DFT results

orthorhombic niobium selenide (NbSe3) (Cmcm) by r²SCAN+rVV10 -> zz component of the Nb electric-field-gradient tensor in its principal axis system 5.88 ×10²¹ V/m², Nb quadrupolar asymmetry parameter η_Q 0.19, abs(C_Q) for Nb 45.5 MHz, highest nuclear quadrupole resonance frequency of niobium 7.56 MHz
C9H12N2O2S (P21) by r²SCAN+rVV10 -> zz component of the S electric-field-gradient tensor in its principal axis system 3.41 ×10²¹ V/m², S quadrupolar asymmetry parameter η_Q 0.38, abs(C_Q) for S 5.73 MHz, highest nuclear quadrupole resonance frequency of sulfur 2.93 MHz
CdTe (Pbca) by r²SCAN+rVV10 -> zz component of the Cd electric-field-gradient tensor in its principal axis system 6.87 ×10²¹ V/m², Cd quadrupolar asymmetry parameter η_Q 0.13, zz component of the Te electric-field-gradient tensor in its principal axis system -8.74 ×10²¹ V/m², Te quadrupolar asymmetry parameter η_Q 0.34
Hf4RhZn (P4/mmm) by r2SCAN -> zz component of the Rh electric-field-gradient tensor in its principal axis system -3.61 ×10²¹ V/m², Rh quadrupolar asymmetry parameter η_Q 0.00, zz component of the Zn electric-field-gradient tensor in its principal axis system -1.62 ×10²¹ V/m², Zn quadrupolar asymmetry parameter η_Q 0.00, abs(C_Q) for Zn 4.77 MHz, highest nuclear quadrupole resonance frequency of zinc 1.43 MHz
rhombohedral scandium magnesium sulfide (Sc2MgS) (R3m) by r2SCAN -> zz component of the Mg electric-field-gradient tensor in its principal axis system -1.71 ×10²¹ V/m², Mg quadrupolar asymmetry parameter η_Q 0.00, abs(C_Q) for Mg 8.24 MHz, highest nuclear quadrupole resonance frequency of magnesium 2.47 MHz, zz component of the S electric-field-gradient tensor in its principal axis system 1.14 ×10²¹ V/m², S quadrupolar asymmetry parameter η_Q 0.00
Ca4IrZn (C2/c) by r2SCAN -> zz component of the Zn electric-field-gradient tensor in its principal axis system 0.49 ×10²¹ V/m², Zn quadrupolar asymmetry parameter η_Q 0.39, abs(C_Q) for Zn 1.44 MHz, highest nuclear quadrupole resonance frequency of zinc 0.421 MHz
cubic NiPb2TeO6 (Fm-3m) by r²SCAN+U -> zz component of the Pb electric-field-gradient tensor in its principal axis system -0.099 ×10²¹ V/m², Pb quadrupolar asymmetry parameter η_Q 0.00, zz component of the Ni electric-field-gradient tensor in its principal axis system -0.112 ×10²¹ V/m², Ni quadrupolar asymmetry parameter η_Q 0.00, abs(C_Q) for Ni 0.439 MHz, highest nuclear quadrupole resonance frequency of nickel 0.220 MHz
orthorhombic nickel platinum phosphide (Ni2PtP) (Cmcm) by r2SCAN -> zz component of the Ni electric-field-gradient tensor in its principal axis system -3.31 ×10²¹ V/m², Ni quadrupolar asymmetry parameter η_Q 0.26, abs(C_Q) for Ni 13.0 MHz, highest nuclear quadrupole resonance frequency of nickel 6.56 MHz, zz component of the P electric-field-gradient tensor in its principal axis system -2.39 ×10²¹ V/m², P quadrupolar asymmetry parameter η_Q 0.83